Computed values

At the DFT-r2SCAN level, Ba$_{2}$Sr$_{8}$Ir (C2/m) shows an energy above the ground-state hull of 46 meV per atom, a cohesion energy of 2.38 eV atom⁻¹ and a ρ of 3.22 g cm⁻³.
According to DFT-r2SCAN, Sc$_{3}$Zr$_{2}$Si$_{3}$ (P6$_{3}$/mcm) has a worst-axis resistivity scaling figure of merit ρ$_{0}$ × λ of 22.0 ×10⁻¹⁶ Ω m².